chalcopyrite CuInSe2 (I-42d) | rev-vdW-DF2 | volume of the conventional unit cell 399.4 Å³ | number of formula units Z 4 | volume per atom 24.96 Å³
MgHg2Te3 (Cc) | B3LYP | unit cell volume (24 atoms) 882.0 Å³
WO3 (Pm-3m) | rSCAN | volume of the unit cell 55.03 Å³ | number of atoms in the cell 4
CoNi (R-3m) | DFT (r2SCAN) | unit cell volume (hexagonal axes, Z = 3) 63.60 Å³